First-principles data

- SrPtPuO₆ (space group P-31c): r2SCAN 2p-projected electron count per O site in the occupied bands 4.7, occupied O 2p band centre relative to the VBM -3.30 eV
- Rh (space group R-3m): WC density of states N(E) averaged over approximately E_F ± 0.2 eV 1.523 states/eV per atom, Fermi velocity averaged over the Fermi surface 4.023 10⁵ m/s
- LaYPd₂ (space group Amm2): HSE06 (remark: doubtful: it includes the strain energy of another functional's geometry) formation enthalpy -1.00 eV per atom
- TiRuO4 (space group Cmmm): r2SCAN formation enthalpy -2.20 eV per atom
- K₅BrCl₄ (space group R-3m): r2SCAN+rVV10 hole effective mass in the ab plane 2.9 m_0
- chalcopyrite ZnGeP₂, +1% axial strain in the [110] direction: HSE06 average transverse strain -0.223 %
- Hf₂C (space group P-31m), lattice fixed to that of Nb₂C: SOGGA11 calculated band gap E_g 0.00 eV
- R-3m NaTlO₂(10-14) covered by P6₃/mmc TaS₂(0001): r2SCAN+rVV10 (remark: this method failed a lab check: work of separation) interfacial work of separation 0.414 J/m2